* Si4O5(PO4)2 in P-1: DFT (r2SCAN) unit-cell volume (Z = 1) 260.3 Å³
* CdZnSeTe in P3m1: DFT (r2SCAN) unit-cell volume 114.2 Å³, number of formula units Z 1
* PbZr2N2 in P4/nmm: DFT (r2SCAN) unit-cell volume (10 atoms) 160.9 Å³
* LiInGe2O6 in R3: DFT (r2SCAN) unit-cell volume (hexagonal axes, 30 atoms) 292.8 Å³